formula; symmetry; functional; result
RhSn2; #140; DFT-r2SCAN; "unit cell volume (12 atoms) 236.3 Å³; volume per atom 19.70 Å³"
Co9ZnGa2; #123; PET-OMat-S (machine-learned potential); "unit cell volume 139.1 Å³; number of formula units Z 1"
Ga2AlN3; #156; DFT-PBEsol; unit cell volume (Z = 1) 66.41 Å³
InGa3N4; #160; DFT-PBEsol; "cell volume (hexagonal axes) 296.7 Å³; number of formula units Z 3"
CaMgCl4; #88; r²SCAN+rVV10; "cell volume V 566.6 Å³; number of atoms in the cell 24"
Li2SbNbO6; #146; PET-OMAD-S (machine-learned potential); unit cell volume (hexagonal axes, 30 atoms) 314.0 Å³
MgY3Sn2; P4/mmm; PET-MAD-S 1.6 (machine-learned potential); "cell volume V 162.4 Å³; number of atoms in the cell 6"
BaAg2ZnSn; #44; DFT-r2SCAN; "unit cell volume 249.0 Å³; number of formula units Z 2"
Y4Sn3; #220; DFT-PBE; conventional cell volume (Z = 4) 805.8 Å³
Be5SSe4; R3m; r²SCAN+D3(BJ)-ATM+SOC; "volume of the conventional unit cell (hexagonal axes) 492.7 Å³; number of atoms in the cell 30; volume per atom 16.42 Å³"
YRhGe3; I4mm; DFT-r2SCAN; "unit cell volume 188.7 Å³; number of atoms in the cell 10; volume per atom 18.87 Å³"
Cu2Al3; #139; DFT-PBEsol; unit-cell volume (Z = 2) 137.1 Å³